First-principles data

formula; symmetry; system; theory; remark; result; measured
Sr2Pd4Zn3Ge; P-4m2; -; r2SCAN; -; "plasma frequency 4.13 eV; root mean square (RMS) electron velocity on the Fermi surface 5.04 ×10⁵ m/s; ρλ 16.4 ×10⁻¹⁶ Ω m²; minimum plasma frequency 2.75 eV; maximum Drude plasma frequency 4.67 eV; ρ × λ (best axis) 12.9 ×10⁻¹⁶ Ω m²"; -
Hg4SeS3; Amm2; -; r2SCAN; -; "theoretical density 7.181 g cm⁻³; average nearest-neighbor distance ⟨dNN⟩ 2.545 Å; lattice constant a 4.257 Å; lattice parameter b 10.21 Å; length of lattice vector c 10.40 Å; average bond length from S to its 4 closest atoms 2.582 Å"; -
β-W(100) on a tetragonal KAlF4(001) substrate; -; -; r²SCAN+rVV10; -; "minimum distance across the interface d_min 2.83 Å; dipole-induced potential shift at the interface 2.26 eV"; -
Bi4Te5S; Cm; -; r²SCAN+rVV10; -; conduction-band effective mass 0.22 m_0; -
K3Au3P2; R-3m; -; r2SCAN; without LO-TO splitting; top zone-centre optical mode 341 cm-1; -
Na2ZrMo3O12; C2/c; -; r2SCAN; -; conduction-band effective mass 4.80 m_0; -
MnSnS3; Pnma; at 300 K; r²SCAN+rVV10; -; "v_median of heat carriers along the axis of largest κ 1.8 km s⁻¹; median lifetime of phonons carrying heat along the best-conducting direction 3.2 ps"; -
Sc2SbI2; P-3m1; -; r2SCAN; -; "shear modulus of elasticity 12 GPa; Young's modulus 30 GPa"; -
MnCoGe; Pnma; +2.25% shear strain between [100] and [001]; SOGGA; -; net magnetization 1.2 μB/atom; unstrained MnCoGe (TiNiSi type, Pnma): saturation moment per atom = 1.29 μB
C6H18Mn2O16; P-1; -; r²SCAN+U+rVV10; -; "hull distance 49 meV/atom; theoretical density 2.09 g cm⁻³"; -
Sc2Ti3Si4; Pnma; (021) surface; r2SCAN; -; vacuum work function 4.0 eV; -
HfSnPtSe6; R3; -1.2% biaxial strain in the (0001) plane; rVV10; -; frequency of the lowest Γ-point optical mode (negative values denote imaginary frequencies) -30.92 cm-1; -
lead zirconate (PbZrO3); P4mm; electron carriers; HSE06 + spin-orbit coupling; -; "thermoelectric power at 300 K and a carrier density of 1e+18 cm⁻³ -367 μV/K; thermoelectric power at 300 K and a carrier density of 1e+19 cm⁻³ -179 μV/K; thermoelectric power at 300 K and a carrier density of 1e+20 cm⁻³ -51 μV/K"; -
In2Sn5; Immm; -; HSEsol; -; density of states within about 0.2 eV of the Fermi energy 0.433 states/eV per atom; -
InBiS2; -; (100) film, about 12 Å thick (on the ordered crystal's own axes); PBEsol; -; calculated bandgap energy 0.0 eV; -
RuPd2Pt; P4mm; -; r2SCAN; -; "shear modulus of elasticity 97.6 GPa; Young's modulus 257 GPa; Poisson's coefficient ν 0.32; theoretical density 14.5 g cm⁻³; bulk modulus of elasticity 235 GPa; universal anisotropic index 0.23"; -